Computed values

- cubic Cs2RbBiF6 (space group Fm-3m): r2SCAN meta-GGA cell volume (Z = 4) 944.1 Å³, volume per atom 23.60 Å³
- fluorite-type barium difluoride: PET-MAD-S 1.6 (machine-learned potential) conventional cell volume 237.2 Å³, number of formula units Z 4
- tetragonal Lu2AsBi (space group P4/nmm): MACE-MPA-0 (machine-learned potential) unit cell volume (8 atoms) 238.1 Å³
- monoclinic Ti3WN6 (space group P2/m): r2SCAN meta-GGA volume of the unit cell 937.6 Å³, number of formula units Z 8